Simulation summary

Crystal & Space group & System & Theory & Result \\
\hline
Tl4HgBr6 & P4/mnc & - & r2SCAN+rVV10 & rigidity modulus 10.5 GPa; modulus of elasticity 27.2 GPa; Poisson's ratio ν 0.30; mass density 7.29 g cm⁻³; hydrostatic bulk modulus 22.4 GPa; universal anisotropic index 0.36 \\
La2SnS5 & Pbam, #55 & (010) surface plane, top layer S, then La, from the bulk band edges & DFT-r2SCAN & E_vac − E_CBM 4.12 eV \\
Cu2TcCl6 & R-3, #148 & - & r2SCAN+rVV10 & theoretical E_g 0.84 eV \\
L12 MgAg3 & - & - & DFT-r2SCAN & L* 93; a* value 5; color parameter b* 23; CIELAB chroma 24 \\